Computed values

When K3LuBr6 (#146) is calculated with r²SCAN0, the cell volume (hexagonal axes) is 1120 Å³ and the number of formula units Z is 3.
When YTaW4 (#216) is calculated with PBE, the cell volume (Z = 4) is 451.0 Å³.